Computed values

barium lutetium cobalt oxide (BaLuCo4O7) [Cc, monoclinic]; r2SCAN+U shifted to the HSE06 gap; calculated onset above band gap 0.07 eV; onset of direct absorption at 10 per μm 2.19 eV; direct absorption at 589 nm 1.0 per μm; efficiency of an ideal solar cell 0.5 μm thick by direct absorption 19.4 %
Rb2Mo(IO3)6 [R-3]; r2SCAN shifted to the HSE06 gap; calculated onset above band gap 0.72 eV; onset of direct absorption at 10 per μm 2.97 eV; direct absorption at 589 nm 0.00 per μm; efficiency of an ideal solar cell 0.5 μm thick by direct absorption 5.5 %
ordered Rb0.5Li0.5FeI4 [P-3, trigonal]; r2SCAN+U+rVV10 shifted to the HSE06 gap; calculated onset above band gap 0.10 eV; onset of direct absorption at 10 per μm 2.46 eV; direct absorption at 589 nm 0.00 per μm; efficiency of an ideal solar cell 0.5 μm thick by direct absorption 15.5 %
magnesium thallium antimonide (MgTlSb) [Pnma, orthorhombic]; r2SCAN+rVV10 shifted to the HSE06 gap; calculated onset above band gap 0.53 eV; onset of direct absorption at 10 per μm 1.51 eV; direct absorption at 589 nm 80 per μm; efficiency of an ideal solar cell 0.5 μm thick by direct absorption 13.3 %
potassium lead uranium sulfide (K2PbUS4) [P2/m, monoclinic]; r2SCAN+rVV10 shifted to the HSE06 gap; calculated onset above band gap 0.25 eV; onset of direct absorption at 10 per μm 3.14 eV; direct absorption at 589 nm 0.00 per μm; efficiency of an ideal solar cell 0.5 μm thick by direct absorption 7.1 %
cerium silver sulfide (Ce3AgS6) [Cmc21, orthorhombic]; r2SCAN shifted to the HSE06 gap; calculated onset above band gap 0.04 eV; direct absorption at 589 nm 27 per μm; efficiency of an ideal solar cell 0.5 μm thick by direct absorption 1.7 %
protactinium uranium oxide (PaUO4) [I41/amd, tetragonal]; r2SCAN+U shifted to the HSE06 gap; calculated onset above band gap 0.13 eV; onset of direct absorption at 10 per μm 0.70 eV; efficiency of an ideal solar cell 0.5 μm thick by direct absorption 12.9 %
lithium cobalt manganese oxide (Li2Co3MnO8) [C2/m, monoclinic]; r2SCAN+U shifted to the HSE06 gap; calculated onset above band gap 0.27 eV; onset of direct absorption at 10 per μm 2.82 eV; direct absorption at 589 nm 0.00 per μm; efficiency of an ideal solar cell 0.5 μm thick by direct absorption 9.4 %